{"formula": "InSbSn", "sg": "R3m, #160", "xc": "PBEsol", "unit-cell volume (hexagonal axes) [Å³]": 516.6, "number of atoms in the cell": 18}
{"formula": "BrF3Rb4", "sg": "Pm-3m, #221", "xc": "revPBE", "unit cell volume (8 atoms) [Å³]": 245.8, "volume per atom [Å³]": 30.72}
{"formula": "hexagonal Si2Ta", "xc": "r2SCAN", "unit cell volume (9 atoms) [Å³]": 129.7}
{"formula": "Cl6KRbV", "sg": "C2, #5", "xc": "r²SCAN+U+rVV10", "volume of the unit cell [Å³]": 568.3, "number of atoms in the cell": 18}
{"formula": "LN-type O3SnZn", "xc": "BEEF-vdW", "unit cell volume (hexagonal axes, Z = 6) [Å³]": 356.2}
{"formula": "Mn3Sn", "sg": "P63/mmc, #194", "xc": "PBE", "cell volume V (Z = 2) [Å³]": 110.8, "volume per atom [Å³]": 13.86}
{"formula": "CrSi2", "sg": "Fddd", "xc": "LDA", "unit-cell volume (Z = 8) [Å³]": 273.3}
{"formula": "Te2Th", "sg": "P-3m1, #164", "xc": "r2SCAN", "conventional cell volume (Z = 1) [Å³]": 126.8, "volume per atom [Å³]": 42.25}
{"formula": "AlPRb", "sg": "C2/m, #12", "xc": "r2SCAN", "conventional cell volume [Å³]": 310.6, "number of atoms in the cell": 12}
{"formula": "Bi2FeSc3Ti3", "sg": "P-62m, #189", "xc": "TPSS", "unit-cell volume (Z = 1) [Å³]": 185.7}
{"formula": "In2PSb", "sg": "P3m1, #156", "xc": "PBEsol", "conventional cell volume [Å³]": 119.3, "number of formula units Z": 1}
{"formula": "InGa3P2Sb2", "sg": "Pm", "xc": "r2SCAN", "unit cell volume [Å³]": 205.1, "number of formula units Z": 1}